Task: estimate the DFT-r2SCAN result for monoclinic Sc6BiAs2P3 (C2/m).
Answer: bare conduction-electron plasma energy Ep 2.50 eV, smallest eigenvalue of the unscreened plasma frequency tensor 2.38 eV, energy of the lowest-lying plasmon 17.07 eV, αs (opaque sample) 58 %, visible light transmittance of a 10 nm film 33 % and hyperbolic spectral bandwidth Δ(ħω) 0.00 eV

Task: estimate the r2SCAN+rVV10 result for orthorhombic AuIn2Se (Cmc21).
Answer: bare conduction-electron plasma energy Ep 3.50 eV, smallest eigenvalue of the unscreened plasma frequency tensor 1.01 eV, energy of the lowest-lying plasmon 12.75 eV, αs (opaque sample) 48 %, visible light transmittance of a 10 nm film 23 % and hyperbolic spectral bandwidth Δ(ħω) 0.76 eV